When Na$_5$CuSb$_2$ [Pmma, No. 51] is calculated with r2SCAN with independent particles and HSE06's gap, the spread of the onset of absorption between polarisations is 1.18 eV, the electronic permittivity by independent particles is 9.02, the limiting solar efficiency of a film 30 nm thick is 8.7 % and the absorption coefficient at 589 nm is 9.36 per μm.